At the r2SCAN+rVV10 level, 3R-MoTe2 (R3m) shows an energy difference ΔE with respect to the trigonal prismatic 2H phase of 3.80 meV/atom.